Calculated properties

YTaO4 (P21) | PBE | cell volume: 144.4 Å³ | number of formula units Z: 2 | volume per atom: 12.03 Å³
Cs3Tb3PuS8 (R-3m) | r²SCAN+rVV10 | unit cell volume (hexagonal axes, 45 atoms): 1375 Å³ | volume per atom: 30.55 Å³
Ra2ScCmO6 (Fm-3m) | r2SCAN | volume of the unit cell: 629.6 Å³ | number of atoms in the cell: 40
indium gallium sulfide InGaS3 (R3c) | PW91 | unit-cell volume (hexagonal axes, 30 atoms): 623.6 Å³
trigonal Bi2Mg3 | SevenNet-l3i5 (machine-learned potential) | unit-cell volume: 144.5 Å³ | number of atoms in the cell: 5 | volume per atom: 28.90 Å³
magnesium copper gallium selenide Mg2CuGaSe4 (I-4) | r2SCAN | conventional cell volume: 383.4 Å³ | number of formula units Z: 2
InNaSTe (Cc) | sX-LDA | cell volume V: 485.8 Å³ | number of atoms in the cell: 16 | volume per atom: 30.36 Å³
YGaScN3 (Cm) | PBEsol | unit cell volume (24 atoms): 336.8 Å³ | volume per atom: 14.03 Å³
SrHgO2 (R-3m) | r²SCAN+rVV10 | unit-cell volume (hexagonal axes): 238.3 Å³ | number of formula units Z: 3
GdFe2Si2 (I4/mmm) | PET-OMat-S (machine-learned potential) | volume of the unit cell: 152.0 Å³ | number of formula units Z: 2
lead mercury zinc telluride PbHg2ZnTe4 (R3m) | PET-MAD-S 1.6 (machine-learned potential) | volume of the unit cell (hexagonal axes, Z = 3): 689.0 Å³ | volume per atom: 28.71 Å³
C2MgN2Se2 (P21/c) | r²SCAN+D3(BJ) | volume of the unit cell: 270.7 Å³ | number of formula units Z: 2 | volume per atom: 19.33 Å³
In3AsTe3 (Cm) | r²SCAN+rVV10 | cell volume V (Z = 2): 469.3 Å³ | volume per atom: 33.52 Å³
NiAs-type MgSe | r2SCAN | unit cell volume (4 atoms): 82.24 Å³
Fe2Pt3Co (C2/m) | r²SCAN+rVV10 | unit-cell volume (12 atoms): 163.7 Å³
cesium barium bismuth oxide Cs3BaBi4O12 (Im-3m) | r²SCAN+rVV10 | volume of the conventional unit cell (40 atoms): 634.4 Å³ | volume per atom: 15.86 Å³
Ta2CuP3F3 (Cm) | r²SCAN+rVV10 | unit cell volume (18 atoms): 294.2 Å³
Cu2TeBr6 (R-3) | r²SCAN+rVV10 | unit cell volume (hexagonal axes): 748.2 Å³ | number of formula units Z: 3 | volume per atom: 27.71 Å³
yttrium tungsten oxide Y2WO6 (P212121) | r2SCAN | volume of the conventional unit cell: 468.0 Å³ | number of atoms in the cell: 36
Ti3NbC2N2 (I4/mmm) | HISS | volume of the conventional unit cell: 157.4 Å³ | number of atoms in the cell: 16
calcium cadmium oxide Ca2CdO3 (Immm) | HSE06 | conventional cell volume (Z = 2): 173.2 Å³
zirconium niobium carbide ZrNb2C2 (Immm) | HSEsol+SOC | unit cell volume (10 atoms): 137.2 Å³ | volume per atom: 13.72 Å³
BiCa4Te2Br (Cccm) | PET-OMat-S+D3(BJ) (machine-learned potential) | cell volume: 994.0 Å³ | number of atoms in the cell: 32
Bi2Sc2TeSe (P4mm) | PET-MAD-S 1.6 (machine-learned potential) | cell volume: 157.5 Å³ | number of atoms in the cell: 6